We ran r2SCAN on the (111) surface of Eu2Rh5B4 (space group Fmmm) (ending in Eu over B) and found that its vacuum work function is 2.77 eV.

We ran r2SCAN on CsF2 (space group I4/mmm) and found that its energy above the hull (EAH) is 0.0 meV atom⁻¹, its E_coh is 2.86 eV/atom and its mass per unit volume is 4.11 g cm⁻³.

When a vacancy on the F sublattice (VF) in tetragonal Ba2FO3Sc (space group I4mm) is calculated with HSE06, the (+/0) level relative to the valence band maximum is 3.16 eV, the (+/0) level's depth below the conduction band minimum is 1.87 eV, the (0/−) level relative to the valence band maximum is 4.42 eV and the (0/−) level's depth below the conduction band minimum is 0.62 eV.

When a hexagonal CuNaTe(10-12) slab (space group P63/mmc) is calculated with r2SCAN, the E_surf is 0.41 J/m^2.

When holes in BiV3O9 (space group C2221) is calculated with r²SCAN+SOC, the Seebeck coefficient at 300 K and a carrier concentration of 1e+18 cm⁻³ is 716 μV K⁻¹, the Seebeck coefficient at 300 K and a carrier concentration of 1e+19 cm⁻³ is 518 μV K⁻¹, the Seebeck coefficient at 300 K and a carrier concentration of 1e+20 cm⁻³ is 321 μV K⁻¹ and the Seebeck coefficient at 300 K and a carrier concentration of 1e+21 cm⁻³ is 133 μV K⁻¹.

When monoclinic Co3Cu2Nb4Ni3 (space group Pm) (-1.6% equibiaxial strain in (001)) is calculated with PBEsol, the volume per atom is 12.3 Å^3/atom.

When N on O's site in wurtzite ZnO (space group P63mc) is calculated with r2SCAN, the metastable (+/0) level relative to the valence band maximum is -0.10 eV.

We ran r²SCAN+U on monoclinic Ba2CoO6Ti (space group C2/m) and found that its energy above the hull (EAH) is 38 meV atom⁻¹ and its mass per unit volume is 5.95 g cm⁻³.

When orthorhombic Fe3IrNi2 (space group Cmmm) is calculated with r2SCAN, the maximum ρλ over the transport axes is 52.5 ×10⁻¹⁶ Ω m².

We ran r²SCAN+rVV10 on monoclinic AsCl6HRb2 (space group Cm) and found that its number of 4p electrons per rubidium atom in filled states is 6.0, its barycentre of the filled part of the Rb 4p band referenced to the valence band edge Ev is -9.29 eV, its number of 4s electrons per arsenic atom in filled states is 1.9, its barycentre of the filled part of the As 4s band referenced to the valence band edge Ev is -9.15 eV, its number of 4p electrons per arsenic atom in filled states is 2.3 and its number of 1s electrons per hydrogen atom in filled states is 0.5.

When triclinic C15H13MnN2O4 (space group P-1) is calculated with r²SCAN+rVV10 shifted to the HSE06 gap, the long-wavelength refractive index is 1.89, the electronic dielectric constant is 3.57, the RI at 589 nm is 1.98, the zero-frequency electronic birefringence Δn(0) is 0.304, the double refraction for 589 nm light is 0.361 and the Abbe number is 11.

When the 2D heterostructure InSe/HfNBr is calculated with HSE06 with r²SCAN's spin-orbit shift, the calculated energy gap of HfNBr is 2.972 eV and the calculated energy gap of InSe is 2.388 eV.

We ran r2SCAN on trigonal NbTaTi (space group P3m1) and found that its elastic tensor component C11 is 233 GPa, its elastic tensor component C12 is 141 GPa, its elastic tensor component C13 is 104 GPa, its elastic tensor component C33 is 218 GPa and its elastic tensor component C44 is 48.3 GPa.

We ran PBEsol+DMFT on orthorhombic IrMn2O4 (space group Imma) (46% unlike-species pairs, Imma ordering) (remark: not the ground state) and found that its largest long-lived d-shell local moment in the paramagnetic state is 4.794 μ_B and its largest unscreened (instantaneous) d-shell local moment is 4.815 μ_B.

When Pb2MgSnCl8 (space group P2/m) is calculated with r²SCAN+rVV10, the number of 6s electrons per lead atom in filled states is 2.0, the barycentre of the filled part of the Pb 6s band referenced to the valence band edge Ev is -6.55 eV, the number of 6p electrons per lead atom in filled states is 1.2, the number of 5s electrons per tin atom in filled states is 2.0, the barycentre of the filled part of the Sn 5s band referenced to the valence band edge Ev is -4.53 eV and the number of 5p electrons per tin atom in filled states is 1.3.

When monoclinic C7H5NO5Pb (space group P21/c) is calculated with r²SCAN+rVV10, the number of 6p electrons per lead atom in filled states is 0.9, the barycentre of the filled part of the Pb 6p band referenced to the valence band edge Ev is -3.52 eV, the number of 2p electrons per carbon atom in filled states is 2.5, the barycentre of the filled part of the C 2p band referenced to the valence band edge Ev is -5.37 eV, the number of 2p electrons per oxygen atom in filled states is 4.8 and the barycentre of the filled part of the O 2p band referenced to the valence band edge Ev is -3.32 eV.